We ran r2SCAN on trigonal cobalt germanide (CoGe7) [P-3m1, No. 164] and found that its magnetic moment is 0.00 μB/formula unit.
We ran r2SCAN+rVV10 on tetragonal AlAgGeTe4 [I-4, No. 82] and found that its total magnetic moment per formula unit is 0.00 μB.
We ran r2SCAN+D4 on YI3 [R-3] and found that its net magnetic moment is 0.00 μB/formula unit.
When triclinic gadolinium tungsten oxide (Gd2W2O9) [P-1, No. 2] is calculated with r2SCAN, the magnetic moment is 0.00 μB/formula unit.
We ran r2SCAN+U+rVV10 on rhombohedral manganese niobium bromide (MnNbBr6) [R3, No. 146] (remark: the magnetic order is undecided) and found that its magnetic moment per formula unit is 6.0 μB.
We ran r2SCAN on rhombohedral lithium calcium magnesium fluoride (Li2CaMgF6) [R-3, No. 148] and found that its total spin moment is 0.00 μB/formula unit.
We ran rVV10 on monoclinic Fe6Co4MnNi intermetallic [C2/m, No. 12] (remark: another spin order may be lower) and found that its net magnetic moment is 25.00 μB per formula unit.
We ran revPBE+D3 on orthorhombic potassium monoferrite [Pbca, No. 61] (remark: in its own antiferromagnetic order) and found that its magnetic moment is 0.00 μB per formula unit.
We ran r2SCAN on orthorhombic HfPbBi intermetallic [Fddd, No. 70] and found that its magnetic moment is 0.00 μB/formula unit.
When hexagonal SbVS4 [P-6m2, No. 187] is calculated with r2SCAN+rVV10 (remark: another spin order may be lower), the total spin moment per formula unit is 1.03 μB.
We ran r2SCAN+rVV10 on tetragonal manganese beryllium arsenide (MnBeAs) [P4/nmm, No. 129] and found that its total magnetic moment is 4.1 μB per formula unit.
We ran r2SCAN+rVV10 on rhombohedral PbSb2Te4 [R-3m, No. 166] and found that its net moment per formula unit is 0.00 μB.
When hexagonal CoPaAsH2 [P-6m2, No. 187] is calculated with r2SCAN, the total magnetic moment is 0.00 μB per formula unit.
When GaTa4Se8 [F-43m] is calculated with PBE, the total spin moment is 0.00 μB per formula unit.
When orthorhombic SnAs2O5 [Pbcn, No. 60] is calculated with r2SCAN, the total spin moment per formula unit is 0.00 μB.
We ran r2SCANh on α-zinc pyrovanadate and found that its net magnetic moment per f.u. is 0.00 μ_B.
When tetragonal yttrium tin telluride (Y2SnTe) [I4_1/amd, No. 141] is calculated with r2SCAN+rVV10, the total spin moment is 0.00 μB/formula unit.
When cubic manganese cobalt nitride (MnCo3N) [Pm-3m, No. 221] is calculated with r2SCAN, the total spin moment per formula unit is 8.43 μB.
When cubic ZrNbMn2 intermetallic [Fm-3m, No. 225] is calculated with LDA, the net moment per formula unit is 0.23 μB.
We ran r2SCAN on monoclinic Ta4Bi8Y3TmO28 [P2/m, No. 10] (remark: 4f moments left out) and found that its net magnetic moment is 0.00 μB/formula unit.
We ran r2SCAN on rhombohedral Sc2MnZn16 intermetallic [R3m, No. 160] and found that its total spin moment is 0.00 μB/formula unit.
We ran r2SCAN on orthorhombic LaZn10Al2 intermetallic [Fmmm, No. 69] and found that its net magnetic moment is 0.00 μB per formula unit.
When cubic potassium sodium magnesium fluoride (K4NaMg3F12) [Im-3m, No. 229] is calculated with r2SCAN, the total magnetic moment per formula unit is 1.0 μB.
We ran r2SCAN on triclinic rubidium cobalt oxide (Rb5Co2O4) [P-1, No. 2] and found that its magnetic moment per formula unit is 0.00 μB.
We ran r2SCAN on rhombohedral ZnMgTeSe [R3m, No. 160] and found that its magnetic moment per formula unit is 0.00 μB.
When Mn2SiSe4 [Cmmm] is calculated with r2SCAN, the magnetic moment is 0.00 μB per formula unit.
When monoclinic lutetium cadmium tantalum oxide (LuCd2TaO6) [P2_1/c, No. 14] is calculated with HSE06, the magnetic moment is 0.00 μB/formula unit.
When tetragonal Zn5P2Se2 [P-4m2, No. 115] is calculated with r2SCAN+rVV10, the magnetic moment is 0.00 μB/formula unit.
We ran PBEsol+SOC on tetragonal praseodymium iron carbide (PrFe2C2) [I4/mmm, No. 139] (remark: another spin order may be lower) and found that its net magnetic moment is 1.56 μB per formula unit.
When hexagonal hafnium zirconium lead carbide (Hf2Zr4Pb3C4) [P-6m2, No. 187] is calculated with r2SCAN, the total spin moment per formula unit is 0.00 μB.
We ran r2SCAN on monoclinic ScTiMn3Fe intermetallic [C2/m, No. 12] and found that its magnetic moment per formula unit is 3.63 μB.
We ran r2SCAN on monoclinic WCsO3F [Cm, No. 8] and found that its net magnetic moment is 0.00 μB/formula unit.